With MACE-MPA-0 (machine-learned potential), we obtain for ScCo3B2 [P6/mmm] (+2% uniaxial strain along [11-20]) a strain energy per atom of 3.572 meV/atom and a uniaxial stress σ (positive in tension) of 5.544 GPa. Calculations on InSr2NaBr6 [R3, rhombohedral] with r2SCAN+rVV10 yield a hull distance of 67 meV/atom, an E_coh per atom of 3.55 eV atom⁻¹ and a crystal density of 3.69 g cm⁻³. Calculations on monoclinic AlGaO3(001) [C2/m, monoclinic] (terminated by O over Al) with DFT (r2SCAN) yield an out-of-plane displacement of outer oxygen atoms (positive away from the slab centre) of -0.15 Å. Calculations on CuPtPTe2 [Cmc21, orthorhombic] with AM05 yield a density of electronic states g(E) within roughly 0.2 eV on either side of the Fermi level of 0.242 states/eV per atom. Calculations on Pt2BaAs [I-42d, tetragonal] with r2SCAN+SOC yield a formation energy from the elements of -0.86 eV atom⁻¹. With DFT (r2SCAN), we obtain for Pu3PbK4O12 [Im-3m, cubic] a shear elastic modulus of 45.6 GPa, a tensile modulus of 119 GPa, a Poisson's ratio σ of 0.30, a crystal density of 6.67 g cm⁻³, a bulk modulus of 99.4 GPa and a universal elastic anisotropy (A_U) of 1.6. Calculations on Cu2Sr2Ba [P4/mbm, tetragonal] with DFT (r2SCAN) yield a L* value of 81, an a* of 0.00, a CIELAB b* of 7 and a C*_ab of 7. Calculations on ordered CaSn0.5Ge0.5Cl4 [P-1, triclinic] with r2SCAN+rVV10 (remark: doubtful) yield a m_h* (harmonic average over directions) of 1.289 m_0. With r2SCAN+U, we obtain for Ruddlesden-Popper Fe2Sr3O6 (300 K) a phononic part of the thermal conductivity of 5.1 W/m-K, a monoisotopic lattice thermal conductivity of 5.1 W/m-K, a lattice thermal conductivity κ_L for 100 nm grains of 3.8 W/m-K, a lattice thermal diffusivity (D_lat) of 2.1 mm²/s, a volumetric heat capacity at constant volume of 2.49 MJ/(m³ K) and a heat-capacity-weighted anharmonic linewidth-to-frequency ratio in percent of 2.8. With HSE06+SOC, we obtain for negative charge carriers (e⁻) in Al2GeS [I-42d, tetragonal] a max. power factor/τ (Seebeck magnitude ≥ 100 μV/K, T = 300 K) of 4.9 ×10¹⁰ W/(m K² s) and a max. power factor/τ (Seebeck magnitude ≥ 100 μV/K, T = 600 K) of 18 ×10¹⁰ W/(m K² s). With r2SCAN+rVV10, we obtain for cubic VN(100) grown on monoclinic Y2GeO5(10-1) a shortest interatomic distance across the interface of 1.98 Å and an interfacial dipole shift of -0.300 eV. With r2SCAN+U and HSE06, we obtain for MoIn2SbO8 [Cmmm, orthorhombic] a wavenumber of the most intense infrared band of 368 cm⁻¹, an integrated molar absorption coefficient of the strongest IR band of 4192 km/mol, a total infrared absorption intensity of 12863 km/mol and an ω_LO,max of 833 cm⁻¹.